crystal & symmetry & functional & result \\
\hline
cubic ZnTa2N4 & Fd-3m, No. 227 & DFT-PBEsol & unit cell volume (56 atoms) 656.7 Å³; volume per atom 11.73 Å³ \\
In6NP2As3 & P3m1 & GFN1-xTB (tight binding) & unit cell volume (Z = 1) 305.9 Å³ \\
orthorhombic Ti4V2Ga2Ge4C3 & Cmc2_1, No. 36 & DFT-r2SCAN & unit cell volume 834.6 Å³; number of atoms in the cell 60 \\
orthorhombic Pb2SnSe2Te & Immm, No. 71 & DFT-r2SCAN & unit cell volume (12 atoms) 365.0 Å³ \\
Sc4GaGe3O4 & P-4m2 & DFT-r2SCAN & unit cell volume 188.2 Å³; number of formula units Z 1 \\
tetragonal CuAl2SbTe2 & I-4m2, No. 119 & r²SCAN+rVV10 & unit cell volume (Z = 2) 333.0 Å³ \\
cubic Mg3CdTe4 & P-43m, No. 215 & r²SCAN+rVV10 & unit cell volume 269.4 Å³; number of formula units Z 1 \\
tetragonal CaZn2Si2 & I4/mmm, No. 139 & DFT-r2SCAN & unit cell volume (Z = 2) 178.9 Å³ \\